Computed values

Fe-langasite Sr<sub>3</sub>Fe<sub>3</sub>Si<sub>2</sub>NbO<sub>14</sub>, uud state by DFT (PBEsol) → ΔE vs. the FM-start solution -65.38 meV per Fe atom
CsBeCrSe3 (space group Cmcm), at 300 K by r2SCAN+rVV10 → median velocity of phonons carrying heat along the worst-conducting direction 1.6 km s⁻¹, median phonon lifetime (heat-carrying modes, minimum-κ direction) 21 ps
LaNiPdSbAs (space group P4/nmm) by r2SCAN meta-GGA → avg. Bader vol. (La) 21.6 Å^3, avg. Bader vol. (Ni) 13.6 Å^3, avg. Bader vol. (Pd) 20.0 Å^3, avg. Bader vol. (Sb) 24.3 Å^3, avg. Bader vol. (As) 19.9 Å^3
Sc<sub>7</sub>Si<sub>2</sub>Te<sub>2</sub> (space group Imm2, No. 44) by r2SCAN meta-GGA → maximum magnetic moment on an individual atom 0.39 μB, net magnetization 0.00 T, magnitude of the spin polarization at the Fermi level 0.00 %, energetic preference for ferromagnetism over the lowest-lying alternative ordering -4 meV per magnetic atom
AlZn<sub>2</sub>Y (space group P6<sub>3</sub>/mmc, No. 194) by r2SCAN+SOC → density of states N(E) averaged over approximately E<sub>F</sub> ± 0.2 eV 0.205 states/eV per atom
Al<sub>3</sub>Zn<sub>4</sub>Ca<sub>2</sub> (space group Cmce, No. 64) by r2SCAN meta-GGA → electronic DOS at the Fermi energy 0.34 per eV per atom
IrLi<sub>2</sub>AgH<sub>6</sub> (space group P-3m1, No. 164), biaxially strained by -0.5% in the (0001) plane by HSE06 hybrid DFT → theoretical bandgap energy 3.06 eV
SrMg2Ti2O7 (space group Imm2), at 8 GPa by DD-r2SCANH+SOC → theoretical bandgap energy 4.35 eV
RaGa2Br6 (space group R3), sheet, 1 layer by r2SCAN+D3(BJ)+SOC → cleavage energy E<sub>cl</sub> 0.15 J/m2
LaCa<sub>3</sub>P<sub>2</sub>N (space group Immm, No. 71), conduction electrons by r2SCAN + spin-orbit coupling (remark: The undoped crystal's own electrons and holes change the coefficient by 10 μV/K or more up to 10¹⁸ per cm³ at 900 K, and the second set's often at heavier doping and lower temperature too. Those values hang on the gap, and on giving electrons and holes the same relaxation time. r2SCAN usually makes a gap too narrow. HSE06 gives these bands a gap of 1.41 eV) → S (900 K, doping 1e+18 cm⁻³) -443 uV/K, S (900 K, doping 1e+19 cm⁻³) -360 uV/K, S (900 K, doping 1e+20 cm⁻³) -185 uV/K, S (900 K, doping 1e+21 cm⁻³) -88 uV/K
IrPtBi<sub>2</sub>O<sub>8</sub> (space group P2/m, No. 10) by HSE06 hybrid DFT → theoretical bandgap energy 0.00 eV
Cd<sub>4</sub>AuRhLa<sub>2</sub> (space group Amm2, No. 38) by r2SCAN meta-GGA → density of states at the Fermi level with spin-orbit coupling 0.42 per eV per atom
Cs<sub>3</sub>GdP<sub>2</sub>O<sub>8</sub> (space group P2<sub>1</sub>, No. 4) by r2SCAN meta-GGA → net spin moment 0.50 μB/atom
Nb<sub>4</sub>Hf (space group C2/m, No. 12) by SG4 → density of states N(E) averaged over approximately E<sub>F</sub> ± 0.2 eV 1.470 states/eV per atom
Al<sub>6</sub>ZnOs<sub>4</sub>Si (space group P1, No. 1) by r2SCAN meta-GGA → theoretical bandgap energy 0.60 eV
Au<sub>2</sub>LaF<sub>8</sub> (space group I422, No. 97) by r2SCAN meta-GGA → Curie point 26 K, T<sub>MF</sub> 32 K, Weiss temperature 32 K, spin-wave bandwidth 64 meV
Ru<sub>4</sub>LaSb<sub>12</sub> (space group Im-3, No. 204) by RPBE → E<sub>form</sub> -0.33 eV atom⁻¹
ordered In<sub>0.5</sub>Al<sub>0.5</sub>P (space group P-4m2, No. 115), chromium dopant on an indium site (Cr<sub>In</sub>) by r2SCAN with HSE06 band edges → ZPL energy for hole capture by the -1 charge state 1.27 eV, Franck–Condon shift for hole capture at charge -1 0.15 eV, mean phonon energy of the q → q + 1 hole-capture transition with q = -1 37 meV, lower-bound Huang-Rhys factor for capture of a hole by the defect with charge -1 4.0, classical barrier for nonradiative hole capture in charge state -1 2.17 eV, free-to-bound emission peak (radiative hole capture, initial q = -1) 1.12 eV
Ir<sub>3</sub>Cr<sub>2</sub>Mg (space group P4/mmm, No. 123) by r2SCAN meta-GGA → plasma frequency ω<sub>p</sub> 4.27 eV, rms electron group velocity at E<sub>F</sub> 3.92 ×10⁵ m/s, electrical resistivity times electron MFP 12.5 ×10⁻¹⁶ Ω m², plasma frequency along the direction where it is lowest 2.40 eV, ħω_p (max) 4.94 eV, best-axis ρλ 9.68 ×10⁻¹⁶ Ω m²
CeKSe<sub>4</sub> (space group P4/nbm, No. 125) by r2SCAN+rVV10 → crystallographic density D<sub>x</sub> 4.91 g/cm^3
FeMn<sub>2</sub>Si (space group Pmmm, No. 47) by PBEsol+DMFT → largest long-lived d-shell local moment in the paramagnetic state 2.280 μB, maximum instantaneous local moment of a d shell 2.761 μB
trigonal Ta<sub>2</sub>N(0001)/cubic Na<sub>2</sub>Se(111) contact by r2SCAN+rVV10 with HSE06 band edges (remark: this method failed a lab check: a barrier's change between two metals on one substrate) → φ<sub>Bn</sub> 0.375 eV, φ<sub>Bp</sub> 2.57 eV
Cu3POSe3 (space group Cm) by r2SCAN meta-GGA → refractive index for light polarized at θ = 66° from z and φ = 180° from x 2.796, refractive index for light polarized at θ = 24° from z and φ = 0° from x 2.927, refractive index n<sub>b</sub> (E ∥ b) 3.259
Ru<sub>4</sub>CeAs<sub>12</sub> (space group Im-3, No. 204) by r2SCAN meta-GGA (remark: metallic, and in good metals electrons carry most of the heat) → bulk/shear modulus ratio 1.54, longitudinal wave velocity 5.76 km s⁻¹, transverse wave speed c<sub>T</sub> 3.40 km s⁻¹, average speed of sound 3.76 km s⁻¹, Debye characteristic temperature 426 K, lower limit of lattice thermal conductivity 1.0 W/(m K)
SiSeS (space group Ima2, No. 46) by r2SCAN+rVV10 shifted to the HSE06 gap → refractive index for 589 nm light polarised parallel to the a-axis 2.40, refractive index along the b axis at 589 nm 2.17, refractive index for 589 nm light polarised parallel to the c-axis 2.16
SnCu3O4 (space group Pmm2) by r2SCAN meta-GGA → net spin moment 0.10 μB/atom
NbSiP (space group P4/nmm, No. 129) by DFT (PBEsol) → theoretical bandgap energy 0.00 eV
hexagonal Mn<sub>5</sub>Ge<sub>3</sub> (space group P6<sub>3</sub>/mcm, No. 193), biaxially strained by +2.4% in the (0001) plane by TM → net spin moment 1.72 μB/atom; vs experiment: unstrained Mn5Ge3 (Mn5Si3 type, P63/mcm): saturation moment per atom 1.56 μB
Au<sub>2</sub>Pt<sub>2</sub>La<sub>5</sub> (space group Cmce, No. 64) by r2SCAN meta-GGA → maximum ρλ over the transport axes 32.4 ×10⁻¹⁶ Ω m²
IrMo<sub>3</sub>Zr<sub>2</sub> (space group P6<sub>3</sub>/mmc, No. 194) by r2SCAN meta-GGA → occupation n_4d per Zr atom 2.9, centroid of the occupied Zr 4d PDOS (E<sub>F</sub> = 0) -2.09 eV, occupation n_4d per Mo atom 5.3, centroid of the occupied Mo 4d PDOS (E<sub>F</sub> = 0) -2.50 eV, occupation n_5d per Ir atom 7.8, centroid of the occupied Ir 5d PDOS (E<sub>F</sub> = 0) -3.37 eV
Pt<sub>5</sub>FeP (space group P4/mmm, No. 123) by r2SCAN meta-GGA → absolute value of the spin moment μ<sub>S</sub> at the Fe site (SOC included) 3.66 μB
Pb<sub>5</sub>S<sub>2</sub>I<sub>6</sub> (space group C2/m, No. 12) by r2SCAN and r2SCAN+rVV10 → high-frequency dielectric constant ε<sub>∞</sub> 6.99, ionic permittivity 16.9, refractive index (RI) 2.64, birefringence Δn 0.195, sub-bandgap reflectance 0.204, electronic contribution to the polarizability 73.9 Å³ per formula unit